DFT results

formula; space group; case; functional; remark; result
SrZn₂As₂O₈; #14; -; r2SCAN shifted to the HSE06 gap; -; "direct-transition absorption onset at α = 1 × 10⁴ cm⁻¹ 5.45 eV; theoretical onset energy in excess of the band gap E_g 0.37 eV; direct-transition absorption onset at α = 10 × 10⁴ cm⁻¹ 6.00 eV; absorption coefficient at 589 nm from direct transitions 0.00 per μm; limiting efficiency of a 0.5-micrometre-thick solar cell based on the direct absorption spectrum 0.0 %"
C₈H₁₄NO₇V; #2; -; r2SCAN+rVV10 shifted to the HSE06 gap; -; "direct-transition absorption onset at α = 1 × 10⁴ cm⁻¹ 3.46 eV; theoretical onset energy in excess of the band gap E_g 0.01 eV; direct-transition absorption onset at α = 10 × 10⁴ cm⁻¹ 3.46 eV; absorption coefficient at 589 nm from direct transitions 0.00 per μm; limiting efficiency of a 0.5-micrometre-thick solar cell based on the direct absorption spectrum 1.0 %"
cesium potassium silver fluoride (Cs₄KAg₃F₁₂); #139; -; r2SCAN; -; "ab-plane hole mass 1.6 m0; effective hole mass along the crystallographic c axis 9.6 m0"
Al₂Li₂SiS₆; #9; -; r2SCANh; -; theoretical minimum direct band gap 4.085 eV
gallium antimonide; -; interstitial He diffusion, q = 0; RPA+ on HSE06's orbitals; -; migration barrier in all three dimensions 0.58 eV
CsEuTaS4; P21/m; -; r2SCAN+rVV10; -; "distance to the convex hull 21 meV/atom; cohesive energy (E_coh) 5.09 eV atom⁻¹; density 4.69 g/cm^3; formation enthalpy with spin-orbit coupling -1.688 eV atom⁻¹"
CoPt₂ intermetallic; #71; -; r2SCAN-L; -; "average DOS within approximately ±0.2 eV of the Fermi level 0.866 states/eV per atom; mean magnitude of the group velocity on the Fermi surface 3.846 10⁵ m/s; spin polarization ratio near the Fermi energy -39.74 %; maximum spin magnetic moment on a single atom 2.028 μB"
cesium strontium bromide (Cs₂Sr₃Br₈); #12; -; HSE06; -; theoretical E_gap 5.68 eV
lanthanum chromium ruthenium oxide (LaCrRuO₆); #2; -; r2SCAN+U; -; "La 5d PDOS per atom integrated over occupied states 1.0; La 5d-band center vs. VBM (occupied states) -3.70 eV; La 4f PDOS per atom integrated over occupied states 0.2; La 4f-band center vs. VBM (occupied states) -2.53 eV; Cr 3d PDOS per atom integrated over occupied states 3.9; Cr 3d-band center vs. VBM (occupied states) -3.19 eV"
Sr₂Ag₃AuSn₄ intermetallic; #115; -; r2SCAN; -; "unscreened free-electron (Drude) plasma energy 5.30 eV; lowest unscreened intraband plasma energy over electric-field directions 4.60 eV; lowest plasmon frequency 11.71 eV; plasmonic figure of merit −ε′/ε″ at 633 nm 0.61; α_s (opaque sample) 36 %; visible light transmittance of a 10 nm film 45 %"
vanadium gallium carbide (V₂GaC); #194; -; r2SCAN; -; B_0 189 GPa
In₂AgCuPd₂Zr₂; #115; -; r2SCAN; -; "nearest-neighbour Zr–Cu distance 2.81 Å; nearest-neighbour Zr–Pd distance 2.81 Å; nearest-neighbour Pd–In distance 2.83 Å; nearest-neighbour Ag–In distance 2.87 Å"
barium yttrium iron oxide (BaYFe₂O₅); #51; -; r2SCAN+U; "has imaginary modes; without LO-TO splitting"; maximum zone-center phonon frequency (no LO-TO splitting) 638 cm⁻¹
BaBe2As2; I4/mmm; -; r2SCAN; -; "nearest-neighbour Be–As distance 2.34 Å; nearest-neighbour Ba–As distance 3.39 Å"
barium bismuth oxide (Ba₂Bi₂O₅); #14; -; HSE06; -; theoretical E_gap 3.10 eV
Ga₂BaSi₂O₈; #15; N substitutional on O (N_O), on the 8f position with (x, y, z) = (0.14, 0.12, 0.73); r2SCAN with HSE06 band edges; -; "E(1+/0) - E_VBM 1.43 eV; E_CBM - E(1+/0) 4.57 eV; E(0/1−) - E_VBM 3.16 eV; E_CBM - E(0/1−) 2.84 eV"
calcium hafnium sulfide; #62; vacant Ca site (Va_Ca), growth conditions most conducive to defect formation; r2SCAN with HSE06 band edges; further charges may be stable; "E_f(q = +4, E_F = E_VBM) 0.53 eV; E_f(q = +2, E_F = E_VBM) 0.69 eV; E_f(q = 0, E_F = E_VBM) 2.23 eV; E_f(q = -2, E_F = E_VBM) 3.40 eV"
AlGeO₃; #162; C substitutional on O (C_O), growth conditions most conducive to defect formation; r2SCAN with HSE06 band edges; -; E_f(q = -2, E_F = E_VBM) 12.70 eV
YAs₁₅O₂₄; #6; -; r2SCAN; -; atomic volume 17.4 A^3/atom
cesium magnesium plutonium sulfide (CsMgPuS₃); #63; -; r2SCAN+rVV10 shifted to the HSE06 gap; -; "direct-transition absorption onset at α = 1 × 10⁴ cm⁻¹ 3.33 eV; theoretical onset energy in excess of the band gap E_g 0.19 eV; direct-transition absorption onset at α = 10 × 10⁴ cm⁻¹ 4.48 eV; absorption coefficient at 589 nm from direct transitions 0.00 per μm; limiting efficiency of a 0.5-micrometre-thick solar cell based on the direct absorption spectrum 0.9 %"
Rb2ThF6; P-62m; -; r2SCAN; -; "largest electro-optic tensor element r_ij 1.12 pm/V; largest product of the cubed refractive index and the Pockels coefficient 3.79 pm/V; largest electro-optic n³r normalised to the permittivity along the field 0.64 pm/V"
LaAcO2Te; I4mm; at 300 K; r2SCAN; -; "lattice thermal conductivity (κ_l) along [100] 8.3 W/mK; κ_lat (b axis) 8.3 W/mK; κ_lat (c axis) 3.1 W/mK"
US2O9; P-1; -; HSE06; -; "theoretical maximum gap around the Fermi energy 4.729 eV; theoretical E_LUMO − E_HOMO 4.729 eV"
barium palladium indium arsenide (Ba₂Pd₆InAs); #166; -; r2SCAN; -; "In 5p PDOS per atom integrated over occupied states 2.3; In 5p-band center vs. E_F (occupied states) -2.30 eV; As 4s PDOS per atom integrated over occupied states 1.5; As 4s-band center vs. E_F (occupied states) -11.92 eV; As 4p PDOS per atom integrated over occupied states 3.8; As 4p-band center vs. E_F (occupied states) -3.66 eV"
Hf3VS8; C2/m; -; r2SCAN+rVV10; -; g(E_F) 0.072 per eV per atom
MgScHf intermetallic; #156; -; PET-MAD-S 1.6 (machine-learned potential); -; lowest zone-centre optic mode frequency (negative when imaginary) 90.56 cm⁻¹
yttrium tin carbide (Y₂SnC); #194; (112̄0) face, 3.6 Å thick film; HSE06; doubtful; theoretical E_gap 0.62 eV
ordered ScIn₀.₅Ga₀.₅; #123; -; r2SCAN; -; "interband ε_2 at 0.5 eV 42; interband ε_2 at 0.75 eV 44; interband ε_2 at 1 eV 25; interband ε_2 at 1.25 eV 17; interband ε_2 at 1.5 eV 17; interband ε_2 at 2 eV 18"
Pt2Mo-type Ni₂Mo; -; -; r2SCAN; -; "density 9.83 g/cm^3; E_hull (compound itself excluded from the hull) 6 meV/atom; cohesive energy (E_coh) 5.02 eV atom⁻¹; D(E_F) 0.69 per eV per atom"
lithium calcium chloride (LiCaCl₃); #161; -; r2SCAN; -; atomic volume 23.2 A^3/atom
lithium tantalum niobium oxide (Li₈TaNb₇O₂₄); #146; N substitutional on O (N_O), Wyckoff position 9b at (0.15, 0.67, 0.72), most favourable chemical potential limit for the defect; r2SCAN with HSE06 band edges; -; ΔH_f (E_F = E_VBM + E_g/2) 2.32 eV
TiNa₂Sb₂S₆; #12; -; r2SCAN; -; E_form -0.96 eV atom⁻¹